Calculations on BaCu2O4 in C2/m with r2SCAN+U, quasi-harmonic to first order, at constant pressure, with the electrons' part, if any yield a heat capacity at constant pressure at room temperature (r2SCAN+U) of 136.5 J/(mol K). Calculations on AlGa2Ag4 in #2 with DFT (r2SCAN) yield a convex hull distance ΔE_hull of 70 meV per atom, a cohesive energy per atom of 2.94 eV per atom, a total DOS at the Fermi energy of 0.25 per eV per atom, a γ_band of 4.20 mJ/(mol K²) and a calculated density of 8.46 g/cc. Calculations on Ru3W in #194 with PBEsol+DMFT yield an electronic specific heat coefficient of 11.600 mJ/(mol K²). With PBEsol+DMFT, we obtain for SnTiS2Se2 in #164 (under 6 GPa pressure) an electronic specific heat coefficient of 1.716 mJ/(mol K²).